Formula & Space group & Case & Theory & Result & experimental value \\
\hline
tetragonal In$_{5}$AgY & #123 & Al-for-In substitution (12-fold site), Al doping level: 3.33% & GGA-PBEsol & density of states within about 0.4 eV of the Fermi level 0.410 states/eV per atom & - \\
hexagonal Ir$_{3}$Nb & #194 & - & LAK & density of states within about 0.4 eV of the Fermi level 0.357 states/eV per atom & - \\
L12 CrPt3 & Pm-3m & - & LDA & density of states within about 0.4 eV of the Fermi level 1.065 states/eV per atom; spin polarisation near the Fermi level 58.37 %; largest spin moment on one atom 2.538 μB; magnetocrystalline anisotropy (positive for an easy axis) 0.000 meV/atom; magnetocrystalline anisotropy per volume (positive for an easy axis) 0.000 MJ/m³; orbital moment of the most magnetic element 0.144 μB & ordered moment = 2.22 μB (for Cr, 300 K, ordered alloy) \\
rhombohedral Hf$_{2}$Se$_{3}$ & #148 & S-for-Se substitution, S doping level: 16.7% & SCAN & density of states within about 0.4 eV of the Fermi level 0.385 states/eV per atom & - \\